CuAlGeTe4 (I-4) by r2SCAN → refractive indices for light polarised (across c) 3.474, refractive indices for light polarised (along c) 3.420
Bi3NbO7 (C2221) by r2SCAN → refractive indices for light polarised (along a) 2.490, refractive indices for light polarised (along b) 2.549, refractive indices for light polarised (along c) 2.512
ZnGa2SiAs4 (I-42m) by r2SCAN → refractive indices for light polarised (across c) 3.357, refractive indices for light polarised (along c) 3.375
MgGaAlS4 (I-4) by r2SCAN → refractive indices for light polarised (across c) 2.113, refractive indices for light polarised (along c) 2.149
RbBi(SCN)4 (P21212) by r2SCAN → refractive indices for light polarised (along a) 1.785, refractive indices for light polarised (along b) 2.131, refractive indices for light polarised (along c) 2.044
YAgMgF6 (P42nm) by r2SCAN → refractive indices for light polarised (across c) 1.491, refractive indices for light polarised (along c) 1.526
CaAl12O19 (P63mc) by r2SCAN → refractive indices for light polarised (across c) 1.756, refractive indices for light polarised (along c) 1.750; vs experiment: CaAl12O19 (hexagonal, P63/mmc): refractive index 1.757 (at 589 nm, in the basal plane, very little SiO2, TiO2 and Fe2O3 impurity), refractive index 1.75 (at 589 nm, along c, very little SiO2, TiO2 and Fe2O3 impurity)
ZnScGaO4 (R3m) by r2SCAN → refractive indices for light polarised (across c) 2.021, refractive indices for light polarised (along c) 1.990
Ca2MgAsP (Cmc21) by r2SCAN → refractive indices for light polarised (along a) 2.729, refractive indices for light polarised (along b) 2.716, refractive indices for light polarised (along c) 2.725
NSe2 (P1) by r2SCAN and r2SCAN+rVV10 → refractive indices for light polarised (at θ = 3° from z and φ = 171° from x) 1.745, refractive indices for light polarised (at θ = 87° from z and φ = −2° from x) 2.140, refractive indices for light polarised (at θ = 90° from z and φ = −92° from x) 2.812
GeSiON2 (Cm) by r2SCAN → refractive indices for light polarised (along b) 1.816, refractive indices for light polarised (at θ = 84° from z and φ = 0° from x) 1.882, refractive indices for light polarised (at θ = 6° from z and φ = 180° from x) 1.922
Ga2Te5 (Cc) by r2SCAN → refractive indices for light polarised (along b) 3.160, refractive indices for light polarised (along c) 3.374, refractive indices for light polarised (along a) 4.210
Na2O2 (P-62m) by r2SCAN → refractive indices for light polarised (across c) 1.481, refractive indices for light polarised (along c) 1.642
Ba3Ho4O9 (R32) by r2SCAN → refractive indices for light polarised (across c) 1.972, refractive indices for light polarised (along c) 2.001
C2H3InO5 (I-42d) by r2SCAN and r2SCAN+rVV10 → refractive indices for light polarised (across c) 1.613, refractive indices for light polarised (along c) 1.651
BeAl2SiN4 (I-42m) by r2SCAN → refractive indices for light polarised (across c) 2.065, refractive indices for light polarised (along c) 2.065